Computed values

At the r2SCAN level, amorphous 68.1Al<sub>2</sub>O<sub>3</sub>–23.5HfO<sub>2</sub>–8.4ZrO<sub>2</sub> (mol%) (remark: a learned potential made the glass) shows a static k value of 11.212.
At the ωB97X level, LiNaTe<sub>2</sub>Zn (space group P3m1, #156) ((0001) plane strained biaxially by -1.5%) shows a calculated smallest direct gap of 6.036 eV.
According to r2SCAN + SOC, electrons in BaH<sub>9</sub>Re (space group P6<sub>3</sub>/mmc, #194) has a thermopower S with 1e+18 carriers/cm³ at 300 K of -544 uV/K, a thermopower S with 1e+19 carriers/cm³ at 300 K of -347 uV/K and a thermopower S with 1e+20 carriers/cm³ at 300 K of -162 uV/K.
At the PET-OMat-S (machine-learned potential) level, As<sub>2</sub>MgZn<sub>2</sub> (space group P-3m1, #164) (remark: without LO-TO splitting) shows a maximum zone-center phonon frequency (no LO-TO splitting) of 225 cm^-1.
According to r2SCAN, AlLiPt<sub>2</sub>Sr<sub>2</sub> (space group Ibam, #72) has an optical dielectric constant (real part, 633 nm) of -7.6 and an Im(ε) at 633 nm of 15.
At the PET-OMat-S (machine-learned potential) level, MgZnS2 (space group I-42d) (+1% uniaxial strain along [110]) shows an elastic strain energy of 0.437 meV atom⁻¹ and a uniaxial stress (+ tensile, − compressive) of 0.656 GPa.
According to r2SCAN, In<sub>2</sub>Pt<sub>2</sub>Zn (space group P-3m1, #164) has a color coordinate L* of 73, a color coordinate a* of -4, a colour coordinate b* of -9 and a C*<sub>ab</sub> of 10.
According to PBEsol, InAlSb2 (space group R3m) (+1.6% uniaxial strain along [11-20], other dimensions held) has a lowest zone-center optical phonon frequency (negative if imaginary) of 28.95 cm^-1.
At the r2SCAN level, BrCa<sub>2</sub>N (space group R-3m, #166) (remark: without LO-TO splitting) shows a maximum zone-center phonon frequency (no LO-TO splitting) of 418 cm^-1.
According to r2SCAN, Al4SiO8 (space group F-43m) has a formation energy from the elements of -2.92 eV atom⁻¹.
According to r2SCAN, BiO<sub>6</sub>SrTe (space group P-31c, #163) has a rigidity modulus of 36.4 GPa, a tensile modulus of 95.2 GPa, a ν of 0.31, a density of 6.13 g cm⁻³, a B of 72.4 GPa and a universal anisotropy of 0.98.
According to r2SCAN+rVV10, Ag<sub>3</sub>Cl<sub>2</sub>Po<sub>2</sub> (space group C2/m, #12) has a color coordinate L* of 62, a color coordinate a* of -2, a colour coordinate b* of -7 and a C*<sub>ab</sub> of 7.
According to rVV10, W3MoSe2Te6 (space group P3m1) (+1.2% uniaxial strain along [1-100]) has a lowest zone-center optical phonon frequency (negative if imaginary) of 14.61 cm^-1.
According to r2SCAN, Ca2CuFeO3Se (space group P4/nmm) has a pressure derivative of the highest mode frequency of 4.8 cm-1/GPa, a mode Grüneisen parameter γ(ω<sub>max</sub>) of 0.72, a minimum of −∂ln ω<sub>i</sub>/∂ln V over modes with ω<sub>i</sub> ≥ 50 cm-1 of 0.56 and a K<sub>0</sub> of 102 GPa.
According to r2SCAN, Al<sub>4</sub>Fe<sub>5</sub> (space group I4/mmm, #139) has a rigidity modulus of 61.0 GPa, a tensile modulus of 159 GPa, a ν of 0.31, a density of 5.53 g cm⁻³, a B of 137 GPa and a universal anisotropy of 6.6.
According to r2SCAN with HSE06 band edges, a F-on-O substitution in CaGeO<sub>3</sub> (space group P-1, #2) (Wyckoff site 2i, x = 0.36, y = 0.88, z = 0.62) has a ZPL for capture of a valence-band hole (initial charge state -1) of 3.24 eV, a relaxation energy E<sub>rel</sub> (hole capture, initial charge -1) of 1.70 eV, a mean energy of the phonons coupled to hole capture by a centre of charge -1 of 43 meV, a HR factor S, lower limit (h⁺ capture, charge state -1) of 39.2, a classical energy barrier for hole capture by multiphonon emission at charge -1 of 0.35 eV and a photoluminescence peak energy for radiative recombination of a valence-band hole with the defect in charge state -1 of 1.54 eV.